LiSrSb [Pnma, no. 62]
functional: HSE06+D3
formation energy: -1.17 eV/atom